Simulation summary

DFT (r2SCAN) predicts that RaTi(BO₃)₂ (space group R3̄m, No. 166) has a theoretical energy band gap of 2.57 eV.
DFT (r2SCAN) gives BaRhZnGa2 (space group P4/mmm) a volume per atom of 22.6 Å^3/atom.
DFT (r2SCAN) gives BaIn₃Ge (space group I4mm, No. 107) a density of states at the Fermi energy of 0.23 per eV per atom.
DFT (r2SCAN) gives Pd₂RhGe (space group Fmmm, No. 69) a rhodium electric field gradient (Vzz) of 3.83 ×10²¹ V/m², a rhodium electric field gradient (EFG) asymmetry parameter of 0.97, a germanium electric field gradient (Vzz) of -7.86 ×10²¹ V/m², a germanium electric field gradient (EFG) asymmetry parameter of 0.54, a modulus of the germanium nuclear quadrupole coupling e²Qq/h of 37.2 MHz and a frequency of the uppermost Ge NQR line of 6.06 MHz.
r²SCAN+U predicts that BaSr₂Fe₂O₆ (space group I4/mmm, No. 139) has a 5p orbital population per Ba atom (occupied states) of 5.9, a barycentre of the filled part of the Ba 5p band referenced to the valence band edge Ev of -10.85 eV, a 3d orbital population per Fe atom (occupied states) of 5.8, a barycentre of the filled part of the Fe 3d band referenced to the valence band edge Ev of -5.22 eV, a 2p orbital population per O atom (occupied states) of 5.3 and a barycentre of the filled part of the O 2p band referenced to the valence band edge Ev of -2.10 eV.
r²SCAN+U gives Li₃Al₂VO₆ (space group C2/m, No. 12) a formation energy per atom of -2.83 eV/atom.
DFT (r2SCAN) predicts that Ti3FeRh2 (space group P4/mmm) has a volume per atom of 14.1 Å^3/atom.
DFT (r2SCAN) gives LaSc₆Zr₂ (space group P6̄m2, No. 187) a worst-axis resistivity scaling figure of merit ρ0 × λ of 112 ×10⁻¹⁶ Ω m² and a degree of spin polarization of the current of 4 %.